Computed values

Compound; Space group; Functional; Result
CeB4; P4/mbm; r2SCANh; spin magnetic moment μS on the cerium atom 0.81 μB
CeCoIn5; P4/mmm; PBE+D3; "spin magnetic moment μS on the cerium atom 0.68 μB; spin magnetic moment μS on the cobalt atom 0.01 μB"